DFT results

Task: estimate the r²SCAN+rVV10 result for the cesium mercury oxide Cs₂HgO₂ (#139).
Answer: root-mean-square displacement of Cs along one axis at 298 K 0.150 Å, root-mean-square displacement of Hg along one axis at 298 K 0.146 Å and root-mean-square displacement of O along one axis at 298 K 0.168 Å

Task: estimate the r²SCAN result for spinel mercury chromium sulfide.
Answer: root-mean-square displacement of Hg along one axis at 298 K 0.108 Å, root-mean-square displacement of Cr along one axis at 298 K 0.078 Å and root-mean-square displacement of S along one axis at 298 K 0.083 Å

Task: estimate the r²SCAN result for Ho2 O4 S1 Si1 (#57).
Answer: root-mean-square displacement of Ho along one axis at 298 K 0.068 Å, root-mean-square displacement of Si along one axis at 298 K 0.059 Å, root-mean-square displacement of O along one axis at 298 K 0.075 Å and root-mean-square displacement of S along one axis at 298 K 0.090 Å

Task: estimate the r²SCAN+rVV10 result for the tin arsenide Sn₃As₄ (#215).
Answer: root-mean-square displacement of Sn along one axis at 298 K 0.108 Å and root-mean-square displacement of As along one axis at 298 K 0.112 Å

Task: estimate the r²SCAN result for β-Na2S2 (P63/mmc).
Answer: root-mean-square displacement of Na along one axis at 298 K 0.143 Å and root-mean-square displacement of S along one axis at 298 K 0.126 Å

Task: estimate the r²SCAN result for SrTiSi2O7 (Cmcm).
Answer: root-mean-square displacement of Sr along one axis at 298 K 0.090 Å, root-mean-square displacement of Ti along one axis at 298 K 0.070 Å, root-mean-square displacement of Si along one axis at 298 K 0.068 Å and root-mean-square displacement of O along one axis at 298 K 0.097 Å

Task: estimate the r²SCAN+rVV10 result for Ba7 Br2 Cl12 (#174).
Answer: root-mean-square displacement of Ba along one axis at 298 K 0.126 Å, root-mean-square displacement of Br along one axis at 298 K 0.190 Å and root-mean-square displacement of Cl along one axis at 298 K 0.132 Å

Task: estimate the r²SCAN result for orthorhombic strontium bismuth niobate.
Answer: root-mean-square displacement of Sr along one axis at 298 K 0.081 Å, root-mean-square displacement of Bi along one axis at 298 K 0.096 Å, root-mean-square displacement of Nb along one axis at 298 K 0.064 Å and root-mean-square displacement of O along one axis at 298 K 0.095 Å

Task: estimate the r²SCAN+rVV10 result for Ba2GeTe2S2 (P21/m).
Answer: root-mean-square displacement of Ba along one axis at 298 K 0.120 Å, root-mean-square displacement of Ge along one axis at 298 K 0.107 Å, root-mean-square displacement of Te along one axis at 298 K 0.130 Å and root-mean-square displacement of S along one axis at 298 K 0.116 Å

Task: estimate the r²SCAN result for intermetallic CrGa₄ (#229).
Answer: root-mean-square displacement of Cr along one axis at 298 K 0.054 Å and root-mean-square displacement of Ga along one axis at 298 K 0.085 Å

Q: What does r²SCAN give for B1 F5 Li2 (#141)?
A: The root-mean-square displacement of Li along one axis at 298 K is 0.130 Å, the root-mean-square displacement of B along one axis at 298 K is 0.103 Å and the root-mean-square displacement of F along one axis at 298 K is 0.147 Å.

Q: What does r²SCAN+rVV10 give for BaMnSe2 (P21/c)?
A: The root-mean-square displacement of Ba along one axis at 298 K is 0.111 Å, the root-mean-square displacement of Mn along one axis at 298 K is 0.115 Å and the root-mean-square displacement of Se along one axis at 298 K is 0.115 Å.

Task: estimate the r²SCAN result for intermetallic ScNi₄Au (#216).
Answer: root-mean-square displacement of Sc along one axis at 298 K 0.074 Å, root-mean-square displacement of Ni along one axis at 298 K 0.073 Å and root-mean-square displacement of Au along one axis at 298 K 0.077 Å

Q: What does r²SCAN+rVV10 give for ordered Sr₀.₈Ca₀.₂S (#139)?
A: The root-mean-square displacement of Sr along one axis at 298 K is 0.087 Å, the root-mean-square displacement of Ca along one axis at 298 K is 0.100 Å and the root-mean-square displacement of S along one axis at 298 K is 0.091 Å.

Q: What does r²SCAN give for As2 Ba1 Mg2 O8 (#148)?
A: The root-mean-square displacement of Ba along one axis at 298 K is 0.107 Å, the root-mean-square displacement of Mg along one axis at 298 K is 0.079 Å, the root-mean-square displacement of As along one axis at 298 K is 0.069 Å and the root-mean-square displacement of O along one axis at 298 K is 0.091 Å.

Q: What does r²SCAN give for ordered PbZr₀.₅Ti₀.₅O₃ (#99)?
A: The root-mean-square displacement of Pb along one axis at 298 K is 0.114 Å, the root-mean-square displacement of Zr along one axis at 298 K is 0.066 Å, the root-mean-square displacement of Ti along one axis at 298 K is 0.072 Å and the root-mean-square displacement of O along one axis at 298 K is 0.102 Å.

Q: What does r²SCAN give for B4 O14 Sr5 Te1 (#128)?
A: The root-mean-square displacement of Sr along one axis at 298 K is 0.119 Å, the root-mean-square displacement of B along one axis at 298 K is 0.083 Å, the root-mean-square displacement of Te along one axis at 298 K is 0.076 Å and the root-mean-square displacement of O along one axis at 298 K is 0.118 Å.

Task: estimate the r²SCAN result for DyNi4Cd (F-43m).
Answer: root-mean-square displacement of Dy along one axis at 298 K 0.071 Å, root-mean-square displacement of Ni along one axis at 298 K 0.075 Å and root-mean-square displacement of Cd along one axis at 298 K 0.081 Å

Task: estimate the r²SCAN result for the silver iron chromium selenide AgFeCr₄Se₈ (#216).
Answer: root-mean-square displacement of Ag along one axis at 298 K 0.111 Å, root-mean-square displacement of Fe along one axis at 298 K 0.089 Å, root-mean-square displacement of Cr along one axis at 298 K 0.088 Å and root-mean-square displacement of Se along one axis at 298 K 0.090 Å

Task: estimate the r²SCAN result for the strontium niobium oxide Sr₅Nb₄O₁₅ (#165).
Answer: root-mean-square displacement of Sr along one axis at 298 K 0.089 Å, root-mean-square displacement of Nb along one axis at 298 K 0.060 Å and root-mean-square displacement of O along one axis at 298 K 0.096 Å

Task: estimate the r²SCAN result for the yttrium scandium tungsten nitride YScW₂N₆ (#15).
Answer: root-mean-square displacement of Y along one axis at 298 K 0.069 Å, root-mean-square displacement of Sc along one axis at 298 K 0.072 Å, root-mean-square displacement of W along one axis at 298 K 0.062 Å and root-mean-square displacement of N along one axis at 298 K 0.086 Å

Q: What does r²SCAN give for the cobalt manganese sulfide Co₄MnS₈ (#12)?
A: The root-mean-square displacement of Co along one axis at 298 K is 0.080 Å, the root-mean-square displacement of Mn along one axis at 298 K is 0.083 Å and the root-mean-square displacement of S along one axis at 298 K is 0.085 Å.

Q: What does r²SCAN give for Al2 Cs2 O9 P2 (#2)?
A: The root-mean-square displacement of Cs along one axis at 298 K is 0.150 Å, the root-mean-square displacement of Al along one axis at 298 K is 0.101 Å, the root-mean-square displacement of P along one axis at 298 K is 0.100 Å and the root-mean-square displacement of O along one axis at 298 K is 0.139 Å.

Task: estimate the r²SCAN result for the yttrium ruthenium phosphide YRu₂P₂ (#139).
Answer: root-mean-square displacement of Y along one axis at 298 K 0.074 Å, root-mean-square displacement of Ru along one axis at 298 K 0.058 Å and root-mean-square displacement of P along one axis at 298 K 0.063 Å

Task: estimate the r²SCAN result for Ca3RhO6 (R-3).
Answer: root-mean-square displacement of Ca along one axis at 298 K 0.081 Å, root-mean-square displacement of Rh along one axis at 298 K 0.063 Å and root-mean-square displacement of O along one axis at 298 K 0.086 Å

Q: What does r²SCAN give for the magnesium hafnium nitride MgHfN₂ (#166)?
A: The root-mean-square displacement of Mg along one axis at 298 K is 0.072 Å, the root-mean-square displacement of Hf along one axis at 298 K is 0.054 Å and the root-mean-square displacement of N along one axis at 298 K is 0.060 Å.

Q: What does r²SCAN+rVV10 give for the potassium cadmium telluride K₆CdTe₄ (#186)?
A: The root-mean-square displacement of K along one axis at 298 K is 0.187 Å, the root-mean-square displacement of Cd along one axis at 298 K is 0.150 Å and the root-mean-square displacement of Te along one axis at 298 K is 0.157 Å.

Q: What does r²SCAN give for intermetallic CoPt₈ (#139)?
A: The root-mean-square displacement of Co along one axis at 298 K is 0.077 Å and the root-mean-square displacement of Pt along one axis at 298 K is 0.064 Å.

Q: What does r²SCAN give for cubic K₂LiAlF₆?
A: The root-mean-square displacement of K along one axis at 298 K is 0.106 Å, the root-mean-square displacement of Li along one axis at 298 K is 0.142 Å, the root-mean-square displacement of Al along one axis at 298 K is 0.082 Å and the root-mean-square displacement of F along one axis at 298 K is 0.105 Å.

Q: What does r²SCAN give for the beryllium cadmium tin phosphide BeCdSn₂P₄ (#82)?
A: The root-mean-square displacement of Be along one axis at 298 K is 0.100 Å, the root-mean-square displacement of Cd along one axis at 298 K is 0.105 Å, the root-mean-square displacement of Sn along one axis at 298 K is 0.087 Å and the root-mean-square displacement of P along one axis at 298 K is 0.088 Å.

Q: What does r²SCAN give for the neodymium nickel gallium sulfide Nd₃NiGaS₇ (#173)?
A: The root-mean-square displacement of Nd along one axis at 298 K is 0.092 Å, the root-mean-square displacement of Ni along one axis at 298 K is 0.095 Å, the root-mean-square displacement of Ga along one axis at 298 K is 0.091 Å and the root-mean-square displacement of S along one axis at 298 K is 0.093 Å.

Task: estimate the r²SCAN result for monoclinic erbium oxyhydroxide.
Answer: root-mean-square displacement of Er along one axis at 298 K 0.062 Å, root-mean-square displacement of O along one axis at 298 K 0.081 Å and root-mean-square displacement of H along one axis at 298 K 0.222 Å